Cs2AuInI6 in P4/mmm / MACE-MPA-0 (machine-learned potential) / conventional cell volume 438.7 Å³ / number of formula units Z 1
V6CrMn in Cmmm / DFT (r2SCAN) / cell volume V (Z = 2) 201.0 Å³